First-principles data

NdRu2O5 (Pnma, No. 62) / r2SCAN meta-GGA / unit-cell volume (Z = 4): 364.2 Å³ / volume per atom: 11.38 Å³
Ti3Sb (Pm-3n, No. 223) / AM05 / unit-cell volume: 136.7 Å³ / number of formula units Z: 2
TaMoNb4W10 (Amm2, No. 38) / r2SCAN meta-GGA / unit-cell volume: 526.7 Å³ / number of atoms in the cell: 32
SnGe2N4 (I-42d, No. 122) / MACE-MPA-0 (machine-learned potential) / unit-cell volume (Z = 4): 361.4 Å³
Sr3Ni2Ge2H3F (Imm2, No. 44) / r2SCAN meta-GGA / unit-cell volume (22 atoms): 381.3 Å³ / volume per atom: 17.33 Å³
fcc Mo / DFT (PBEsol) / unit-cell volume (4 atoms): 62.22 Å³ / volume per atom: 15.55 Å³
CaAgSi2 (Cmcm, No. 63) / r2SCAN meta-GGA / unit-cell volume (16 atoms): 314.1 Å³
NaHf4Tc3Pd2 (P4/mmm) / r2SCAN meta-GGA / unit-cell volume (10 atoms): 177.0 Å³ / volume per atom: 17.70 Å³
Zr8Rh (I4/mmm, No. 139) / DFT (PBEsol) / unit-cell volume: 373.6 Å³ / number of atoms in the cell: 18
Pb3SeTe2 (P-3m1, No. 164) / DFT (PBEsol) / unit-cell volume (6 atoms): 188.9 Å³ / volume per atom: 31.48 Å³
Y2NS (R-3m, No. 166) / r2SCAN meta-GGA / unit-cell volume (hexagonal axes): 212.6 Å³ / number of atoms in the cell: 12
FeAl (Pm-3m, No. 221) / HSEsol / unit-cell volume: 22.40 Å³ / number of atoms in the cell: 2
Fe8Al3 (R-3m) / r2SCAN meta-GGA / unit-cell volume (hexagonal axes, 33 atoms): 401.3 Å³ / volume per atom: 12.16 Å³
CdZn3Te4 (Pmm2, No. 25) / DFT (PBEsol) / unit-cell volume: 234.9 Å³ / number of formula units Z: 1
Cs2PtNiH6 (P-3m1) / r2SCAN meta-GGA / unit-cell volume (Z = 1): 170.1 Å³
Ca2ThS4 (Cmmm) / r2SCAN meta-GGA / unit-cell volume: 385.2 Å³ / number of atoms in the cell: 14
TaNb2Te5 (C2/m, No. 12) / r²SCAN+rVV10 / unit-cell volume: 828.2 Å³ / number of formula units Z: 4 / volume per atom: 25.88 Å³
TiAsTe (Immm, No. 71) / r²SCAN+rVV10 / unit-cell volume: 240.5 Å³ / number of atoms in the cell: 12 / volume per atom: 20.04 Å³
HfZrIn (I4mm) / DFT (PBEsol) / unit-cell volume: 129.6 Å³ / number of formula units Z: 2
ScHf2Zn9 (C2/m, No. 12) / DFT (PBEsol) / unit-cell volume: 372.8 Å³ / number of atoms in the cell: 24
Nb4Ge2CN (P-3m1, No. 164) / r2SCAN meta-GGA / unit-cell volume (8 atoms): 114.0 Å³
InAuSn (F-43m, No. 216) / WC / unit-cell volume (Z = 4): 288.7 Å³
Bi2TeO6 (Cmce, No. 64) / MACE-MPA-0+D3(BJ) (machine-learned potential) / unit-cell volume (Z = 4): 496.3 Å³
ZrSi (Fm-3m, No. 225) / r2SCAN meta-GGA / unit-cell volume (8 atoms): 157.7 Å³
Y2PtAg (Amm2, No. 38) / HSE06 hybrid DFT / unit-cell volume (Z = 2): 187.1 Å³
rutile-type ZrO2 (P42/mnm, No. 136) / SCAN+rVV10 / unit-cell volume (6 atoms): 76.71 Å³ / volume per atom: 12.78 Å³
ZrSn3O8 (I-42m) / DFT (PBEsol) / unit-cell volume: 273.7 Å³ / number of atoms in the cell: 24
PtCl3I (C2/m, No. 12) / r²SCAN+D3(BJ) / unit-cell volume (20 atoms): 503.0 Å³
SrCaZr2O6 (P4/mmm, No. 123) / MACE-MPA-0 (machine-learned potential) / unit-cell volume: 145.9 Å³ / number of formula units Z: 1 / volume per atom: 14.59 Å³
SnAsI (Pnma, No. 62) / rev-vdW-DF2 / unit-cell volume (12 atoms): 406.7 Å³
InB2N2Sb (Cm, No. 8) / PET-MAD-S 1.6 (machine-learned potential) / unit-cell volume: 201.9 Å³ / number of atoms in the cell: 12
Ra2NiRhO6 (Fm-3m, No. 225) / r²SCAN+U / unit-cell volume (Z = 4): 540.8 Å³